Computed values

rev-vdW-DF2 gives monoclinic In$_{4}$Al$_{2}$NAs$_{5}$ (space group Pm, No. 6) a volume of the conventional unit cell of 299.4 Å³, a number of atoms in the cell of 12 and a volume per atom of 24.95 Å³.

r²SCAN gives tetragonal Th$_{10}$Pt$_{8}$Sn$_{5}$ (space group P4/mbm, No. 127) a volume of the conventional unit cell of 1175 Å³, a number of formula units Z of 2 and a volume per atom of 25.55 Å³.

vdW-DF3-opt1 gives rhombohedral BaBi$_{2}$O$_{4}$ (space group R-3m, No. 166) a volume of the conventional unit cell (hexagonal axes) of 371.7 Å³ and a number of formula units Z of 3.

HSE06 gives monoclinic NiMnP$_{2}$O$_{7}$ (space group C2, No. 5) a volume of the conventional unit cell (22 atoms) of 241.3 Å³ and a volume per atom of 10.97 Å³.

r2SCAN+U+rVV10 predicts that Cs2FeCl5 (space group P4/mmm) has a volume of the conventional unit cell of 259.0 Å³ and a number of formula units Z of 1.

B3LYP gives monoclinic Bi$_{2}$CdS$_{4}$ (space group C2/m, No. 12) a volume of the conventional unit cell of 784.6 Å³ and a number of formula units Z of 4.

r²SCAN predicts that Bi2TaSbO8 (space group Immm) has a volume of the conventional unit cell of 341.9 Å³ and a number of atoms in the cell of 24.

LDA predicts that orthorhombic CsK$_{2}$Bi (space group Immm, No. 71) has a volume of the conventional unit cell of 305.2 Å³ and a number of atoms in the cell of 8.

r²SCAN gives trigonal Na$_{2}$Sr$_{2}$N (space group P-3m1, No. 164) a volume of the conventional unit cell of 168.2 Å³ and a number of formula units Z of 1.

revPBE+D3 gives wurtzite-stannite copper cadmium germanium sulfide a volume of the conventional unit cell of 308.3 Å³ and a number of formula units Z of 2.

MS1 predicts that Cs2NaNbSe4 (space group I-42m) has a volume of the conventional unit cell (Z = 2) of 589.6 Å³.

PBE gives Ag3Cl2Br (space group Immm) a volume of the conventional unit cell (12 atoms) of 275.8 Å³.

PBE+D3(BJ) predicts that TaW3Se5Te3 (space group Pm) has a volume of the conventional unit cell of 261.4 Å³ and a number of atoms in the cell of 12.

r²SCAN gives cubic ScIr$_{3}$B (space group Pm-3m, No. 221) a volume of the conventional unit cell of 69.80 Å³ and a number of formula units Z of 1.

LDA gives orthorhombic ScVSi$_{2}$ (space group Pmn2$_{1}$, No. 31) a volume of the conventional unit cell (Z = 2) of 117.2 Å³.

r2SCAN+rVV10 predicts that orthorhombic TaPd$_{2}$Se$_{4}$ (space group Pnma, No. 62) has a volume of the conventional unit cell (56 atoms) of 1196 Å³.

r²SCAN predicts that KCuThTeS2 (space group Cmcm) has a volume of the conventional unit cell of 711.8 Å³ and a number of atoms in the cell of 24.

PBE gives tetragonal AlInSb$_{2}$ (space group P-4m2, No. 115) a volume of the conventional unit cell of 132.3 Å³ and a number of formula units Z of 1.

r²SCAN gives monoclinic KCuScF$_{6}$ (space group C2, No. 5) a volume of the conventional unit cell of 288.5 Å³ and a number of formula units Z of 2.

r2SCAN+U gives cubic Cs$_{3}$FeF$_{6}$ (space group Fm-3m, No. 225) a volume of the conventional unit cell (40 atoms) of 851.6 Å³.

BLYP predicts that MgAg2SiSSe3 (space group Cm) has a volume of the conventional unit cell of 421.3 Å³ and a number of formula units Z of 2.

r²SCAN predicts that AgCuZr2N2S2 (space group Pm) has a volume of the conventional unit cell (Z = 1) of 133.3 Å³ and a volume per atom of 16.66 Å³.

HSE06 predicts that hexagonal ordered Si$_{0.5}$Ge$_{0.5}$ (space group P-6m2, No. 187) has a volume of the conventional unit cell (8 atoms) of 171.0 Å³.

r2SCAN+rVV10 predicts that trigonal HgZn$_{3}$Se$_{3}$Te (space group P3m1, No. 156) has a volume of the conventional unit cell (8 atoms) of 202.1 Å³ and a volume per atom of 25.26 Å³.